{"compound": "rock-salt ScP", "space_group": "Fm-3m", "method": "WC", "unit cell volume (Z = 4) [Å³]": 145.4, "volume per atom [Å³]": 18.18}
{"compound": "ordered In0.5Ga0.5P", "space_group": "P3m1", "method": "r2SCAN", "cell volume [Å³]": 91.88, "number of atoms in the cell": 4}
{"compound": "Zn2PCl", "space_group": "I-42d", "method": "r2SCAN+rVV10", "conventional cell volume (16 atoms) [Å³]": 344.0, "volume per atom [Å³]": 21.50}
{"compound": "ZrNH", "space_group": "P4/nmm", "method": "PBEsol", "unit cell volume (Z = 2) [Å³]": 68.27, "volume per atom [Å³]": 11.38}